First-principles data

compound	space group	functional	result
SnSb	P6/mmm	r²SCAN+rVV10	conventional cell volume (2 atoms) 55.48 Å³; volume per atom 27.74 Å³
Ca<sub>4</sub>NiPd<sub>3</sub>Zn<sub>2</sub>	C2	HSE06	conventional cell volume 423.9 Å³; number of formula units Z 2